DFT (r2SCAN) predicts that the La-Ag-Sn compound La3Ag4Sn4 (space group #71) has a mean imaginary dielectric constant ε₂ due to interband transitions at wavelengths of 800 to 2500 nm of 19. DFT (r2SCAN) gives Zr3NiIr2GaAl2 (space group Amm2) a mean imaginary dielectric constant ε₂ due to interband transitions at wavelengths of 800 to 2500 nm of 30. DFT (r2SCAN) gives the neodymium ruthenium germanide NdRuGe (space group #129) a mean imaginary dielectric constant ε₂ due to interband transitions at wavelengths of 800 to 2500 nm of 23. DFT (r2SCAN) predicts that the Ca-Ni-In compound CaNi4In6 (space group #121) has a mean imaginary dielectric constant ε₂ due to interband transitions at wavelengths of 800 to 2500 nm of 28. DFT (r2SCAN) gives the copper rhodium sulfide Cu3Rh3S8 (space group #166) a mean imaginary dielectric constant ε₂ due to interband transitions at wavelengths of 800 to 2500 nm of 15. DFT (r2SCAN) predicts that the Ca-Ru-Zn compound Ca2Ru2Zn (space group #71) has a mean imaginary dielectric constant ε₂ due to interband transitions at wavelengths of 800 to 2500 nm of 17. DFT (r2SCAN) predicts that the Fe-Rh-Pd compound Fe3RhPd2 (space group #65) has a mean imaginary dielectric constant ε₂ due to interband transitions at wavelengths of 800 to 2500 nm of 21. DFT (r2SCAN) gives the Sr-Au-Ga compound SrAu11Ga (space group #12) a mean imaginary dielectric constant ε₂ due to interband transitions at wavelengths of 800 to 2500 nm of 49. DFT (r2SCAN) predicts that the Ta-Co-Ga compound TaCo3Ga2 (space group #164) has a mean imaginary dielectric constant ε₂ due to interband transitions at wavelengths of 800 to 2500 nm of 22. DFT (r2SCAN) gives the palladium indium sulfide Pd8In2S (space group #71) a mean imaginary dielectric constant ε₂ due to interband transitions at wavelengths of 800 to 2500 nm of 33. DFT (r2SCAN) gives CaYMgAl (space group P4mm) a mean imaginary dielectric constant ε₂ due to interband transitions at wavelengths of 800 to 2500 nm of 34. DFT (r2SCAN) gives the erbium nickel aluminum germanide Er5Ni3Al3Ge4 (space group #59) a mean imaginary dielectric constant ε₂ due to interband transitions at wavelengths of 800 to 2500 nm of 28.